1. Ru2Co3Ni3 (space group P4mm): DFT-PBEsol conventional cell volume 88.68 Å³, number of atoms in the cell 8, volume per atom 11.09 Å³
2. HfTiInAl (space group P4mm): MS2 conventional cell volume (4 atoms) 73.77 Å³, volume per atom 18.44 Å³
3. Cs2KInCl6 (space group R-3): DFT-r2SCAN conventional cell volume (hexagonal axes) 990.4 Å³, number of atoms in the cell 30
4. pyrite-type SiP2 (space group Pa-3): rVV10 conventional cell volume (12 atoms) 195.5 Å³
5. Si5Ge3 (space group P1): DFT-r2SCAN conventional cell volume 154.1 Å³, number of formula units Z 1
6. VFeNiGa (space group F-43m): DFT-r2SCAN conventional cell volume 192.2 Å³, number of atoms in the cell 16
7. Ag2MgGeSe4 (space group I-42m): DFT-HSE06 conventional cell volume 417.1 Å³, number of atoms in the cell 16
8. Sr2AuTaO6 (space group I4/m): DFT-r2SCAN conventional cell volume (Z = 2) 273.6 Å³
9. Sr2TiCrO6 (space group P4/mmm): SevenNet-0 (machine-learned potential) conventional cell volume 119.6 Å³, number of formula units Z 1, volume per atom 11.96 Å³
10. AlGa5P6 (space group Cm): PET-MAD-S 1.6 (machine-learned potential) conventional cell volume 486.9 Å³, number of formula units Z 2
11. Pd5AgTe (space group P4/mmm): optB88-vdW conventional cell volume 126.2 Å³, number of formula units Z 1
12. vacancy-ordered double perovskite cesium hexachlorotellurate: DFT-r2SCAN conventional cell volume (36 atoms) 1182 Å³
13. IrAu3 (space group Pm-3m): DFT (LDA) conventional cell volume 63.30 Å³, number of formula units Z 1
14. NaBa2N (space group P-3m1): r²SCAN+rVV10 conventional cell volume (4 atoms) 143.5 Å³
15. LiIn2F7 (space group Aem2): DFT-r2SCAN conventional cell volume (40 atoms) 612.4 Å³
16. Co3TiS5 (space group P-6m2): r²SCAN+rVV10 conventional cell volume 154.5 Å³, number of formula units Z 1